Simulation summary

At the BEEF-vdW level, In3GaAsPSb2 (Cm) (-1.5% biaxial strain in the (001) plane) shows an E(ε) − E(0) of 3.542 meV/atom and a ⟨σ_∥⟩ (tension positive) of -1.207 GPa. According to r2SCAN, tetragonal dysprosium niobate has a conduction-band Fröhlich electron–phonon coupling constant of 5.75 and an effective LO phonon energy ħω_LO of 64 meV. At the r2SCAN level, Ta2AuC (P63/mmc) shows a lightness in the CIE L*a*b* color space of 75, an a* (CIELAB colour) of 4, a CIELAB b* of 4 and a CIELAB chroma of 6. At the r2SCAN level, MoNiP (Pnma) shows a PDOS(E_F) of molybdenum 4d orbitals per eV per atom of Mo of 1.34, a PDOS(E_F) of nickel 3d orbitals per eV per atom of Ni of 0.52 and a PDOS(E_F) of phosphorus 3p orbitals per eV per atom of P of 0.15. According to r2SCAN+U, Li4CoSnO6 (C2) has a paramagnetic Curie–Weiss temperature of -3.6 K. According to PBEsol+DMFT, a neutral oxygen vacancy (V_O) (next to 1 Cu) in Ba2CuO4 (I4/mmm) (supercell of 35 atoms) has a largest local d moment surviving at long times in the paramagnet of 0.199 μ_B and a largest instantaneous d-shell magnetic moment of 0.918 μ_B. According to r2SCAN+U, Tl2VO4 (P21/m) has an average volume per atom of 16.6 A^3/atom. According to r2SCAN+D4, the (100) surface of AgInS2 (Pna21) (3.5 Å film) has a surface energy of 0.45 J m⁻². At the HSE06 level, P on Si's site next to Sb on Si's site in diamond cubic Si (Fd-3m) shows a pairing energy (positive means attraction) for (P_Si-Sb_Si)²⁺ from P_Si¹⁺ + Sb_Si¹⁺ of -0.58 eV, a pairing energy (positive means attraction) for (P_Si-Sb_Si)¹⁺ from P_Si¹⁺ + Sb_Si¹⁺ + e⁻ of -0.17 eV and a pairing energy (positive means attraction) for (P_Si-Sb_Si)⁰ from P_Si¹⁺ + Sb_Si¹⁺ + 2 e⁻ of 0.21 eV. According to r2SCAN+rVV10, K3InCl6 (P21/c) has an effective electron mass at 2° to the c direction of 0.68 m_0, an electron effective mass along b of 0.82 m_0 and an electron effective mass at 2° from the normal to the bc plane of 1.2 m_0. According to r2SCAN+U+rVV10, struvite-type NH4NiPO4·6H2O has a P 3p electron count per atom (filled states) of 1.1, a centroid of the occupied P 3p PDOS (E_VBM = 0) of -4.55 eV, an O 2p electron count per atom (filled states) of 5.1 and a centroid of the occupied O 2p PDOS (E_VBM = 0) of -3.36 eV. According to r2SCAN, Na2BiCu4O8 (P21/c) has an average volume per atom of 12.4 A^3/atom. According to PET-OMat-S (machine-learned potential), MnN (manganese mononitride) (I4/mmm) (+1% biaxial strain parallel to (100)) has an E(ε) − E(0) of 1.930 meV/atom and a ⟨σ_∥⟩ (tension positive) of 2.789 GPa. At the r2SCAN level, the vacancy–magnesium complex (V_N–Mg_Ga) in wurtzite gallium nitride (P63mc) shows a metastable (1+/2+) defect level above the top of the valence band of 0.20 eV and a metastable (0/1+) defect level above the top of the valence band of 0.23 eV. According to r2SCAN, Mn7InN2 (P4/mmm) has an a-axis length of 4.011 Å and a unit cell dimension c of 8.025 Å. At the HSEsol level, Mg8Zn8Si16BiAs31 (P1) shows an average volume per atom of 22.3 A^3/atom. At the r2SCAN+rVV10 level, MgSnSb2 (I41/amd) shows a ΔE_f of -0.09 eV per atom. According to PBEsol, the (110) facet of Ru2PtGa3 (P4/mmm) (8.6 Å thin film) has a calculated energy gap of 0.00 eV. According to r2SCAN, the (001) facet of Au2O3 (gold(III) oxide) (Fdd2) (remark: may be polar) has a surface energy of 0.96 J m⁻². According to r2SCAN+rVV10, V(100) grown on TiN(100) has a work of separation per unit area of 4.82 J m⁻², a shortest distance across the interface of 1.95 Å and a contact potential difference Φ(V) − Φ(TiN) of 1.02 eV. At the r2SCAN+rVV10 level, PuCl5F (Imm2) shows a mean atoms-in-molecules (AIM) charge on Pu of 2.38 e, a mean atoms-in-molecules (AIM) charge on Cl of -0.33 e and a mean atoms-in-molecules (AIM) charge on F of -0.73 e. At the r2SCAN+rVV10 level, SrPtSb (I41md) shows a luminous transmittance of a 10 nm thick film of 47 %, a width of the hyperbolic frequency range of 0.06 eV and an average imaginary part of the interband relative permittivity (800–2500 nm) of 15. At the PBEsol+DMFT level, TiIrCuIn (F-43m) shows a largest local d moment surviving at long times in the paramagnet of 0.176 μ_B, a largest instantaneous d-shell magnetic moment of 1.577 μ_B and a m*/m_band of 1.114. According to r2SCAN, Ba4Pb2Zn4B14O31 (P1) has a bulk modulus of elasticity of 53.2 GPa. At the r2SCAN with spin–orbit coupling level, holes in Zn3InGaO6 (R3m) shows a maximum power factor divided by relaxation time at room temperature of 7.6 ×10¹⁰ W/(m K² s), a maximum power factor divided by relaxation time at 600 K of 15 ×10¹⁰ W/(m K² s) and a maximum power factor divided by relaxation time at 900 K of 22 ×10¹⁰ W/(m K² s). At the mBEEF level, a niobium-on-tantalum substitution (Nb_Ta) (next to 4 Ge and 1 Si) in Ta2V2GeSi (P4mm) (1/8 substitution) shows an average DOS within approximately ±0.4 eV of the Fermi level of 0.525 states/eV per atom. At the r2SCAN+rVV10 with HSE06 band edges level, NiAl(110) on HfO2(001) (baddeleyite structure) shows an electron Schottky barrier of 1.65 eV. At the r2SCAN+U shifted to the HSE06 gap level, CrVO5 (Pnma) shows a calculated absorption onset relative to the band gap of 0.05 eV, a photon energy at which the direct absorption coefficient reaches 10 μm⁻¹ of 2.57 eV, an absorption coefficient at 589 nm from direct transitions of 0.00 per μm and an ideal solar cell efficiency for a 0.5 μm thick absorber with direct absorption only of 14.7 %. At the r2SCAN+rVV10 level, KI2 (C2/m) shows a hole mass m_h at 10 degrees from [10−1] of 0.21 m_0, an effective mass of holes in the b direction of 5.6 m_0 and a hole effective mass at 22 degrees from the direction perpendicular to the ab plane of 7.1 m_0. According to r2SCAN, Np2O2S (P-3m1) has a maximum magnetic moment on an individual atom of 3.27 μ_B and a saturation magnetization of 0.00 T. According to r2SCAN+U, Ce2SiO4Se (Pbcm) has a VB effective density of states at room temperature of 4e+20 cm⁻³, a separation of the two highest valence bands in the VBM spin channel of 0.00 eV and a separation of the valence-band edges of the two spin channels of 0.34 eV. At the r2SCAN level, ZrPdPt2 (P4/mmm) shows a product of resistivity and electron mean free path along the least favourable axis of 57.5 ×10⁻¹⁶ Ω m².